DFT results

compound, symmetry, system, theory, HSE06 κph(100 K) along the crystallographic c axis from the Peierls–Boltzmann equation [W/m-K]
calcium fluoroberyllate, I4₁/a, temperature: 100, hybrid DFT (HSE06), 10.83